First-principles data

We ran DFT-r2SCAN on ScNi4Zn8 (No. 139) and found that its maximum zone-center phonon frequency without the nonanalytic correction is 307 cm^-1, its wavenumber of the softest optical phonon is 63 cm^-1 and its vibrational frequency of scandium moving in phase with its own copies is 163.9 cm^-1.